DFT results

crystal & functional & result \\
\hline
hexagonal MoP (10-11) on a rhombohedral RbPrSe2 (10-14) substrate & r²SCAN+rVV10 & shortest nearest-neighbour distance across the interface 2.66 Å; interfacial dipole shift 1.50 eV \\
SiO2 (001) [P41212] on a monoclinic GdTaO4 (11-1) substrate & r²SCAN+rVV10 & shortest nearest-neighbour distance across the interface 1.65 Å \\
cubic ScPt (110) on an orthorhombic Ag2SiO3 (010) substrate & r²SCAN+rVV10 & shortest nearest-neighbour distance across the interface 2.08 Å; interfacial dipole shift -1.27 eV \\
cubic NiAl (110) on a tetragonal SrS2 (100) substrate & r²SCAN+rVV10 & shortest nearest-neighbour distance across the interface 2.23 Å; interfacial dipole shift 0.34 eV \\